- Y6NiSe3S2 [C2/m]: r²SCAN modulus of the sulfur nuclear quadrupole coupling e²Qq/h 0.195 MHz, highest NQR transition frequency for S 0.111 MHz
- Rb2CdZn2Se4 [C2/m]: r²SCAN+rVV10 shifted to the HSE06 gap calculated energy difference ΔE (absorption onset minus band gap) 0.57 eV, energy at which direct absorption first reaches 10 per micrometre 3.72 eV, direct contribution to the absorption coefficient at 589 nm 0.00 per μm, photovoltaic efficiency limit of a 0.5 μm film from direct optical transitions 4.7 %